Simulation summary

formula & symmetry & functional & result \\
\hline
Ba2Si3O6(TeO3)2 & #198 & r2SCAN & density 4.85 g/cm³; energy above competing phases 69 meV/atom; cohesive energy 5.46 eV/atom \\
PdPtGe2S6 & Cm & r2SCAN+rVV10 & density 4.950 g/cm³; mean distance to the nearest neighbour 2.255 Å; lattice constant a 14.23 Å; lattice constant b 3.472 Å; lattice constant c 9.140 Å; β of the conventional cell 108.3 ° \\
Y2BO3N & #156 & r2SCAN & density 4.25 g/cm³; energy above competing phases 203 meV/atom; cohesive energy 6.92 eV/atom \\
sodium calcium antimonide (NaCaSb) & #62 & r2SCAN & density 3.24 g/cm³; energy above competing phases 35 meV/atom; cohesive energy 2.83 eV/atom \\